MACE-MPA-0 (machine-learned potential) run on HfGe3 in I4/mmm finished: cell volume = 297.3 Å³, number of atoms in the cell = 16
r²SCAN run on BeCu2GeS4 in Ama2 finished: cell volume (32 atoms) = 552.3 Å³
r²SCAN run on Co1 Nb1 Te2 in Pmna finished: cell volume (16 atoms) = 381.0 Å³, volume per atom = 23.81 Å³
ωB97X run on Be1 Hg3 Se1 Te3 in Pmm2 finished: cell volume (Z = 1) = 243.5 Å³, volume per atom = 30.43 Å³
rev-vdW-DF2 run on cadmium monoxide (CdO) in P4/nmm finished: cell volume (Z = 2) = 55.91 Å³
PBEsol run on Mg5 S4 Se1 in I4/mmm finished: cell volume = 358.8 Å³, number of formula units Z = 2
r2SCAN+rVV10 run on Cs1 Er1 Te2 in R-3m finished: cell volume (hexagonal axes) = 458.9 Å³, number of atoms in the cell = 12
r2SCAN+rVV10 run on O2 Rb1 Sc1 in P63/mmc finished: cell volume = 115.6 Å³, number of atoms in the cell = 8
PBEsol run on Eu1 Ir2 Si2 in I4/mmm finished: cell volume = 166.7 Å³, number of atoms in the cell = 10
PW91 run on delta′-niobium(III) nitride in P63/mmc finished: cell volume (Z = 2) = 42.94 Å³
r2SCAN+rVV10 run on Bi2 Se1 in P-3m1 finished: cell volume = 373.1 Å³, number of formula units Z = 4, volume per atom = 31.09 Å³
r²SCAN run on RhTi3V4S14 in P1 finished: cell volume (22 atoms) = 407.2 Å³
r2SCAN+rVV10 run on Al2 As1 Sb1 in P3m1 finished: cell volume = 103.7 Å³, number of formula units Z = 1, volume per atom = 25.92 Å³
rev-vdW-DF2 run on S1 Sb2 Se2 in P-3m1 finished: cell volume = 133.4 Å³, number of atoms in the cell = 5
r²SCAN run on lead zirconate titanate 50/50 (Pb2ZrTiO6) in R3m finished: cell volume (hexagonal axes, 30 atoms) = 405.6 Å³
r²SCAN run on SrTaF7 in P21/m finished: cell volume (Z = 2) = 235.6 Å³, volume per atom = 13.09 Å³
r²SCAN run on Al4 Hf1 V2 in I4/mmm finished: cell volume = 221.2 Å³, number of atoms in the cell = 14, volume per atom = 15.80 Å³
HSE06 run on Al1 As2 Ga3 P2 in R3m finished: cell volume (hexagonal axes) = 519.7 Å³, number of formula units Z = 3
r2SCAN+U run on O6 Tl2 W1 in P321 finished: cell volume = 720.4 Å³, number of atoms in the cell = 54
r²SCAN run on Ag4 Cu4 Ge1 in I4/mmm finished: cell volume = 265.5 Å³, number of atoms in the cell = 18
PET-OMAD-S (machine-learned potential) run on Ag2 Sc1 in I4/mmm finished: cell volume = 107.9 Å³, number of atoms in the cell = 6
r2SCAN+U run on Ni1 O7 P2 Zn1 in P-1 finished: cell volume (Z = 2) = 233.6 Å³, volume per atom = 10.62 Å³
PBEsol run on Ag4 Na1 Sb2 in R-3m finished: cell volume (hexagonal axes, 21 atoms) = 459.6 Å³
r²SCAN run on Au3 Sn1 Y4 in Pmm2 finished: cell volume = 198.9 Å³, number of formula units Z = 1
HISS run on Al3 Fe4 In3 Mn2 in I4/mmm finished: cell volume = 400.0 Å³, number of formula units Z = 2
r²SCAN run on Cl6 Pb1 Ra1 in R-3 finished: cell volume (hexagonal axes) = 673.3 Å³, number of atoms in the cell = 24, volume per atom = 28.05 Å³
HSE06 run on ZrRuFePb in F-43m finished: cell volume = 261.8 Å³, number of atoms in the cell = 16
PET-MAD-S 1.6 (machine-learned potential) run on WMoCSi in P3m1 finished: cell volume (4 atoms) = 49.96 Å³
r²SCAN run on Ag3 Bi1 Te4 in C2/m finished: cell volume (Z = 2) = 446.6 Å³
r2SCAN+rVV10+SOC run on C3 Nb2 V2 in R3m finished: cell volume (hexagonal axes) = 233.1 Å³, number of formula units Z = 3
r2SCAN+rVV10 run on Cl6 Cs4 Mg1 in R-3c finished: cell volume (hexagonal axes, 66 atoms) = 2266 Å³
PET-OMAD-S (machine-learned potential) run on PtPdGeSi in Pm finished: cell volume = 122.8 Å³, number of formula units Z = 2, volume per atom = 15.35 Å³